MACE-MPA-0 (machine-learned potential) run on TiCu3Al2 [P63/mmc], neutral Al vacancy, 48-atom cell, from the pure elements finished: defect formation energy = 1.39 eV
HSE run on BeCu2GeTe4 [I-4, no. 82], neutral tellurium monovacancy (VTe), Te-rich chemical potentials finished: defect formation energy = 1.97 eV
r²SCAN run on InMgAg2F7 weberite, neutral magnesium monovacancy (VMg), Mg-rich chemical potentials finished: defect formation energy = 9.64 eV
r²SCAN run on CuRaB2O5 [C2, no. 5], neutral native copper interstitial (Cu_i), 27-site supercell, all Δμ = 0 relative to the elemental phases finished: defect formation energy = 1.78 eV
PET-MAD-S 1.6 (machine-learned potential) run on Pb4Mg3S7 [R-3m, no. 166], neutral magnesium monovacancy (VMg) (site 1 of 2), 42-site supercell, all Δμ = 0 relative to the elemental phases finished: defect formation energy = 3.90 eV
r²SCAN run on Zn3Ag2Ca [P6/mmm, no. 191], neutral calcium monovacancy (VCa), Ca-rich chemical potentials finished: defect formation energy = 2.52 eV
r²SCAN+rVV10 run on Ca2MnWO6 [P21/c], neutral W-on-Mn antisite, 40-atom cell, from the pure elements (remark: not the ground state; doubtful: it includes the strain energy of another functional's geometry) finished: defect formation energy = 2.65 eV
GGA-PBEsol run on Sn2Zn3CdO8 [R-3m, no. 166], neutral zinc monovacancy (VZn), 28-site supercell, all Δμ = 0 relative to the elemental phases finished: defect formation energy = 5.72 eV
GGA-PBEsol run on Ta3Ba4LiO12 [Im-3m, no. 229], neutral oxygen monovacancy (VO) (5-fold site), 40-site supercell, all Δμ = 0 relative to the elemental phases finished: defect formation energy = 5.92 eV
DFT-LDA run on Ga6As5Sb [P3m1, no. 156], neutral oxygen at an interstitial site (O_i), 36-site supercell, all Δμ = 0 relative to the elemental phases (remark: doubtful: it includes the strain energy of another functional's geometry) finished: defect formation energy = -1.44 eV
HSE run on Pb2STe [P-1, no. 2], neutral tellurium-on-lead antisite (TePb) (next to 2 S and 4 Te), 32-site supercell, all Δμ = 0 relative to the elemental phases (remark: doubtful: it includes the strain energy of another functional's geometry) finished: defect formation energy = 1.62 eV
r²SCAN run on YRu2Ge2 [I4/mmm], neutral Ru vacancy, Ru-rich finished: defect formation energy = 1.45 eV
PET-OMat-S+D3(BJ) (machine-learned potential) run on Zn6Cd2S5Se3 [P3m1, no. 156], neutral sulfur monovacancy (VS) (site 5 of 5), 48-site supercell, all Δμ = 0 relative to the elemental phases finished: defect formation energy = 3.85 eV
PET-OMAD-S (machine-learned potential) run on Cs2PdSeTe [Imm2], neutral Pd-on-Te antisite, 35-atom cell, from the pure elements finished: defect formation energy = 2.61 eV
r²SCAN run on Cs2N3Br [P4/mbm, no. 127], neutral bromine monovacancy (VBr), 24-site supercell, all Δμ = 0 relative to the elemental phases finished: defect formation energy = 4.55 eV
r²SCAN+rVV10 run on 2H-MoS2, neutral molybdenum monovacancy (VMo), Mo-rich chemical potentials finished: defect formation energy = 7.37 eV